{"compound": "TlK4F5", "space_group": "I4/m, #87", "method": "r2SCAN meta-GGA", "per-atom electron population of the occupied F(2p) states": 5.8, "occupied F 2p band center relative to the valence band maximum [eV]": -2.29}
{"compound": "oxygen on an interstitial interface site of a TiSi(001) film on Si(111)", "system": "1.95×10¹⁴ atoms/cm²", "method": "HSE06 hybrid DFT", "remark": "this method puts another site lower; an idealized interface; the same calculation in r2SCAN failed its lab check", "electron Schottky barrier height shift, doped minus undoped [eV]": -0.06}
{"compound": "Sr6AlMo3O14", "space_group": "C2", "method": "r2SCAN+U", "energy above hull (E_hull) [meV atom⁻¹]": 4, "ρ [g/cc]": 5.57}
{"compound": "Ga6Sr5O14", "space_group": "P21/c, #14", "method": "HSE06 hybrid DFT", "calculated minimum direct energy gap [eV]": 4.76}
{"compound": "AlCr4Si", "space_group": "P4/mmm, #123", "method": "r2SCAN meta-GGA", "maximum ρλ over the transport axes [×10⁻¹⁶ Ω m²]": 37.5, "current spin polarisation P [%]": 40}
{"compound": "CuIr4Ti4Li3Si4", "space_group": "P-43m, #215", "system": "temperature: 900, bands: hse06, carriers: holes, doping: 19", "method": "r2SCAN's bands fitted to HSE06's (with spin-orbit coupling)", "SOC-included HSE06 gap of the input bands [eV]": 1.29}
{"compound": "SnTl2S3", "space_group": "C2/m, #12", "method": "r2SCAN+rVV10", "minimum tin–sulfur bond distance d_min [Å]": 2.37, "minimum thallium–sulfur bond distance d_min [Å]": 3.11}
{"compound": "ordered AgGa0.5Al0.5S2", "space_group": "I-4, #82", "method": "r2SCAN meta-GGA", "vibrational free energy F_vib at T = 50 K [meV atom⁻¹]": 38, "vibrational free energy F_vib at T = 100 K [meV atom⁻¹]": 34, "vibrational free energy F_vib at T = 200 K [meV atom⁻¹]": 14, "vibrational free energy F_vib at T = 298 K [meV atom⁻¹]": -15, "vibrational free energy F_vib at T = 600 K [meV atom⁻¹]": -146, "vibrational free energy F_vib at T = 1000 K [meV atom⁻¹]": -377}